First-principles data

1. cubic ZrCu$_{4}$Ag (space group F$\bar{4}$3m), (110) surface: DFT (PBEsol) surface formation energy 1.99 J m-2
2. CaNi5Ga7 (space group Imm2): DFT (r2SCAN) Fermi-level density of states 0.49 per eV per atom
3. hexagonal LiV$_{3}$Te$_{4}$ (space group P6$_{3}$/mmc): r2SCAN+rVV10 stabilisation energy of spiral magnetic order with respect to the lowest-energy collinear order 0.0 meV per magnetic atom, spin-spiral twist rate q 0 ° per nm, canting angle from collinear alignment of the spin spiral's closest spins that rotate relative to each other 0.00 °
4. hexagonal FeRu (space group P6$_{3}$/mmc): DFT (PBEsol) theoretical density 10.90 g/cm^3, energy relative to competing phases 145 meV per atom, N(E$_{F}$) 1.15 per eV per atom